First-principles data

r2SCAN run on zinc osmium oxide Zn15OsO16 (P1) finished: unit-cell volume = 383.4 Å³, number of formula units Z = 1
r2SCAN run on chromium uranium oxide Cr2UO6 (P-31m) finished: conventional cell volume = 99.81 Å³, number of formula units Z = 1, volume per atom = 11.09 Å³
PBE run on Heusler ZrCu2Al finished: conventional cell volume (Z = 4) = 244.4 Å³
r2SCAN+rVV10 run on manganese germanide Mn5Ge (Cmmm) finished: volume of the unit cell (12 atoms) = 163.8 Å³
PET-MAD-S 1.6 (machine-learned potential) run on L12 Pt3Sn (Pm-3m) finished: cell volume (Z = 1) = 64.86 Å³
r2SCAN run on Mg5STe4 (I-4m2) finished: cell volume V (20 atoms) = 623.9 Å³, volume per atom = 31.20 Å³
r2SCAN+rVV10 run on Hf4C3Sb2 (P-3m1) finished: unit cell volume = 154.5 Å³, number of atoms in the cell = 9
WC run on barium lanthanum tantalum oxide Ba2LaTaO6 (C2/m) finished: volume of the conventional unit cell = 319.5 Å³, number of atoms in the cell = 20
r2SCAN+rVV10 run on strontium tantalum molybdenum oxide Sr2TaMoO6 (I4/m) finished: volume of the conventional unit cell (20 atoms) = 258.0 Å³
PBEsol run on Mn6PtAl intermetallic (Pm-3) finished: unit-cell volume = 91.58 Å³, number of formula units Z = 1
rSCAN run on calcium nickel silicide CaNi2Si (R-3m) finished: conventional cell volume (hexagonal axes) = 201.4 Å³, number of formula units Z = 3, volume per atom = 16.79 Å³
PBEsol run on zinc-blende SnC (F-43m) finished: unit-cell volume = 127.5 Å³, number of atoms in the cell = 8
PBEsol run on ZnSnBi2 (R3m) finished: volume of the conventional unit cell (hexagonal axes) = 403.5 Å³, number of atoms in the cell = 12
GFN1-xTB (tight binding) run on Pb4SSeTe2 (Fmmm) finished: unit-cell volume = 1741 Å³, number of formula units Z = 8
r2SCAN run on Si5GeP8 (Pm) finished: volume of the conventional unit cell = 287.0 Å³, number of formula units Z = 1
r2SCAN run on Si4C3Ge (Pmm2) finished: volume of the conventional unit cell (Z = 1) = 98.49 Å³, volume per atom = 12.31 Å³
r2SCAN run on TmMg9 intermetallic (P4/m) finished: unit cell volume (10 atoms) = 232.7 Å³, volume per atom = 23.27 Å³
PBEsol run on hafnium zirconium titanium nitride HfZrTi2N4 (P2/m) finished: cell volume V (8 atoms) = 83.78 Å³
rVV10 run on CuC2N3 (copper(I) dicyanamide) (Cmcm) finished: cell volume = 322.1 Å³, number of formula units Z = 4
PET-OMAD-S (machine-learned potential) run on Ba2Sr3Ca (Amm2) finished: unit cell volume = 625.6 Å³, number of atoms in the cell = 12
SevenNet-0+D3(BJ) (machine-learned potential) run on gallium aluminum indium selenide Ga2AlInSe6 (Cm) finished: cell volume (20 atoms) = 481.5 Å³
PBEsol run on cerium cobalt antimonide CeCoSb2 (P4/nmm) finished: unit-cell volume (8 atoms) = 174.5 Å³
r2SCAN run on FePd6Pt5 intermetallic (Immm) finished: unit-cell volume = 357.4 Å³, number of atoms in the cell = 24
r2SCAN run on BiNbO4 (bismuth niobate) (P2/c) finished: unit-cell volume = 158.6 Å³, number of atoms in the cell = 12